DFT results

| Formula | Space group | System | Functional | Remark | Result |
|---|---|---|---|---|---|
| bixbyite In2O3 | Ia-3, No. 206 | Br_i migration, singly negative | r²SCAN | In r2SCAN a form with the displaced host atom further from the guest, or the host further rearranged, lies up to 0.3 eV below the lowest compact form | migration barrier in all three dimensions 1.73 eV |
| CsTl3(SeO3)2 | P-3, No. 147 | - | r²SCAN | - | elastic stiffness constant C15 -1.7 GPa |
| RaTe | Fm-3m | - | r²SCAN+rVV10 | - | volume 47 A^3/atom |
| TiNbAl4 | F-43m, No. 216 | same cell size and shape as LuNbAl4 | GGA-PBEsol | - | lowest optical phonon frequency at Γ (imaginary shown as negative) 88.35 cm-1 |
| ordered Hf0.5Zr0.5Ge | R-3m, No. 166 | - | r²SCAN | - | Vzz(Hf) -0.47 ×10²¹ V/m²; Hf quadrupolar asymmetry parameter ηQ 0.00; magnitude of e²qQ/h at the Hf site 38.1 MHz; highest Hf NQR frequency 8.17 MHz; Vzz(Zr) 0.26 ×10²¹ V/m²; Zr quadrupolar asymmetry parameter ηQ 0.00 |
| Sc2SnSe4 | Pnma, No. 62 | - | r²SCAN+rVV10 | - | volume 25 A^3/atom |
| Bi3CoO6 | Cmc2_1, No. 36 | - | r²SCAN+U | - | formation energy per atom -1.3 eV per atom |
| Hf3Sn | P6_3/mmc, No. 194 | - | r²SCAN | - | perceptual lightness L* 76; CIELAB red-green coordinate a* 2; CIELAB b* 2; C* value in CIELAB color space 3 |
| Cu8Ge | I4/mmm, No. 139 | - | r²SCAN | - | interband ε2 at 3 eV 8.4; interband ε2 at 5 eV 6.8 |
| FeSi-type PtAl | - | Ta on the Pt site, 1 in every 32 substituted | LDA | - | DOS within ~0.4 eV of EF 0.242 states/eV per atom |
| SnTe | Pnma, No. 62 | - | HSE06 with spin–orbit coupling | - | intrinsic σ/τ along c at 300 K 0.0014 ×10¹⁸ per Ω m s; intrinsic σ/τ along c at 600 K 0.12 ×10¹⁸ per Ω m s; intrinsic σ/τ along c at 900 K 0.64 ×10¹⁸ per Ω m s |
| Cr2CAs | P6_3/mmc, No. 194 | - | GGA-PBEsol | - | G 71 GPa; elastic modulus (E) 193 GPa |